Calculated properties

CaAu2As2 in I4/mmm by MACE-MPA-0 (machine-learned potential) (remark: doubtful: it relaxed to a cell whose proportions differ from the given one's by over 8%) => volume of the conventional unit cell 219.2 Å³, number of atoms in the cell 10